neodymium tungsten oxide (Nd2W2O9) (P-1, #2) by MACE-MPA-0+D3(BJ) (machine-learned potential) => min. optical phonon freq. at Γ (imag. as negative) 67.34 cm^-1
ordered In0.25Ga0.75P0.75Sb0.25 (P3m1, #156), at 3 GPa by DFT-PBEsol => min. optical phonon freq. at Γ (imag. as negative) 37.87 cm^-1
CSe2 (Pa-3) by rVV10 => min. optical phonon freq. at Γ (imag. as negative) 25.75 cm^-1
InAl2NAs2 (P3m1) by DFT-PBEsol => min. optical phonon freq. at Γ (imag. as negative) 52.16 cm^-1
rutile-type ZrO2 by DFT-PBEsol => min. optical phonon freq. at Γ (imag. as negative) 111.6 cm^-1, directionally averaged lattice thermal conductivity κL at 300 K 16.96 W/mK, in-plane (⊥ c) lattice thermal conductivity at 300 K 15.14 W/mK, c-axis κ_lat at 300 K 20.61 W/mK, average lattice thermal conductivity of the isotopically pure crystal at 300 K 17.19 W/mK [measured: ZrO2 (phase not stated): thermal conductivity 1.98 W/(m K) (ceramic), thermal conductivity 0.0195 W/(cm K), or 1.95 W/(m K) (ceramic, 298 K), thermal conductivity 2 W/(m K) (273 to 1473 K)]
BaSrZn2 (R3m) by MACE-MPA-0 (machine-learned potential) => min. optical phonon freq. at Γ (imag. as negative) 62.72 cm^-1
IrSF (P3m1, #156) by HSE06+D3 => min. optical phonon freq. at Γ (imag. as negative) 252.8 cm^-1
Lu2PdAl6 intermetallic (P-3m1, #164) by PET-MAD-S 1.6 (machine-learned potential) => min. optical phonon freq. at Γ (imag. as negative) 83.24 cm^-1
PbGeSi4 (P3m1, #156) by PET-OMAD-S (machine-learned potential) => min. optical phonon freq. at Γ (imag. as negative) 39.07 cm^-1, directionally averaged lattice thermal conductivity κL at 300 K 16.34 W/mK, in-plane (⊥ c) lattice thermal conductivity at 300 K 20.40 W/mK, c-axis κ_lat at 300 K 8.235 W/mK, average lattice thermal conductivity of the isotopically pure crystal at 300 K 17.32 W/mK
calcium palladium arsenide (Ca3PdAs4) (Immm, #71) by PET-OMAD-S (machine-learned potential) => min. optical phonon freq. at Γ (imag. as negative) 21.95 cm^-1
ZnPb2Br5Cl (Cm) by PET-OMat-S (machine-learned potential) => min. optical phonon freq. at Γ (imag. as negative) -58.30 cm^-1
C5H10N2O6 (P2_1, #4), at 4 GPa by CHGNet 0.3.0+D3(BJ) (machine-learned potential) (remark: doubtful: it relaxed to a cell whose proportions differ from the given one's by over 8%) => min. optical phonon freq. at Γ (imag. as negative) 48.15 cm^-1
SrCaMgS3 (C2/c) by DFT-PBEsol => min. optical phonon freq. at Γ (imag. as negative) -29.40 cm^-1, orientationally averaged electronic relative permittivity εr,∞ 5.292, long-wavelength refractive index n∞ averaged over polarisation directions 2.300
ruthenium boride (RuB2) (Pmmn, #59), -0.5% biaxial strain in the (100) plane by DFT-r2SCAN => min. optical phonon freq. at Γ (imag. as negative) 138.2 cm^-1
ordered CdS0.75Te0.25 (Cm, #8), -1.5% uniaxial strain along [100] by DFT-r2SCAN => min. optical phonon freq. at Γ (imag. as negative) 30.66 cm^-1
ordered Sn0.25Ge0.75Se0.75Te0.25 (Pm, #6) by r²SCAN+rVV10 => min. optical phonon freq. at Γ (imag. as negative) 33.26 cm^-1
RuNiZn2 intermetallic (P4/mmm, #123) by DFT-PBEsol => min. optical phonon freq. at Γ (imag. as negative) 171.6 cm^-1
Hg2Zn5S5Se2 (R3m, #160) by PET-OMat-S (machine-learned potential) => min. optical phonon freq. at Γ (imag. as negative) 21.77 cm^-1
barium palladium hydride (Ba2PdH4) (I4/mmm, #139) by PET-MAD-S 1.6 (machine-learned potential) => min. optical phonon freq. at Γ (imag. as negative) 67.94 cm^-1
InGa2AsSb2 (I-4m2, #119) by PET-MAD-S 1.6 (machine-learned potential) => min. optical phonon freq. at Γ (imag. as negative) 46.67 cm^-1, directionally averaged lattice thermal conductivity κL at 300 K 10.96 W/mK, in-plane (⊥ c) lattice thermal conductivity at 300 K 12.39 W/mK, average lattice thermal conductivity of the isotopically pure crystal at 300 K 11.07 W/mK
cesium lithium sulfide (CsLiS) (P4/nmm, #129) by DFT-PBEsol => min. optical phonon freq. at Γ (imag. as negative) 60.51 cm^-1, orientationally averaged electronic relative permittivity εr,∞ 4.364, long-wavelength refractive index n∞ averaged over polarisation directions 2.089, linear birefringence (e-ray index minus o-ray index) -0.058
BaPt4Cd intermetallic (F-43m, #216), -1% biaxial strain in the (001) plane by DFT-PBEsol => min. optical phonon freq. at Γ (imag. as negative) 61.52 cm^-1
GeInF5 (C2/c, #15) by DFT-r2SCAN => min. optical phonon freq. at Γ (imag. as negative) 14.91 cm^-1, orientationally averaged electronic relative permittivity εr,∞ 2.574, long-wavelength refractive index n∞ averaged over polarisation directions 1.605
ordered AlAs0.25Sb0.75 (P3m1, #156) by DFT-PBEsol => min. optical phonon freq. at Γ (imag. as negative) 39.62 cm^-1, directionally averaged lattice thermal conductivity κL at 300 K 22.14 W/mK, in-plane (⊥ c) lattice thermal conductivity at 300 K 23.91 W/mK, c-axis κ_lat at 300 K 18.61 W/mK, average lattice thermal conductivity of the isotopically pure crystal at 300 K 22.45 W/mK
Ga3Al3P2As4 (P3m1, #156) by DFT-PBEsol => min. optical phonon freq. at Γ (imag. as negative) 39.30 cm^-1
ScSb2Se2S2Br (C2/m, #12), +1% uniaxial strain along [010] by HSE06+D3(BJ) => min. optical phonon freq. at Γ (imag. as negative) 51.71 cm^-1
ordered Hf0.5Ti0.5Pd2Al (P-6m2, #187) by DFT-PBEsol => min. optical phonon freq. at Γ (imag. as negative) 75.19 cm^-1, 300 K lattice-scattering resistivity in the basal plane 24.48 μΩ·cm, c-axis ρe-ph at 300 K 42.64 μΩ·cm, λe-ph 0.447, electronic mean free path at T = 300 K 4.673 nm
palladium ruthenium germanide (PdRu5Ge3) (Amm2, #38) by MACE-MPA-0 (machine-learned potential) => min. optical phonon freq. at Γ (imag. as negative) 26.94 cm^-1
In2PdNi intermetallic (P4/mmm, #123), +2.25% shear strain between [001] and [100] by DFT-r2SCAN => min. optical phonon freq. at Γ (imag. as negative) 50.94 cm^-1
TiPt2S2Se4 (P3m1, #156) by GFN1-xTB (tight binding) (remark: doubtful: it relaxed to a cell whose proportions differ from the given one's by over 8%) => min. optical phonon freq. at Γ (imag. as negative) -44.75 cm^-1
iridium tin telluride (IrSnTe4) (C2/m, #12), +1.5% uniaxial strain along [001] by DFT-PBEsol => min. optical phonon freq. at Γ (imag. as negative) 56.62 cm^-1
L12 Pt3Cd, on the lattice of Pt3Ag by DFT-PBEsol (remark: doubtful: differences from other cells or methods may come from unequal k-meshes, smearings or other settings) => min. optical phonon freq. at Γ (imag. as negative) 125.5 cm^-1